With r²SCAN+rVV10, we obtain for MgHg2CdSe4 in I-42m, No. 121 a cv at 298 K of 0.224 J/g·K. With r²SCAN+U, we obtain for ZnNiCoF6 in P-31c a cv at 298 K of 0.644 J/g·K.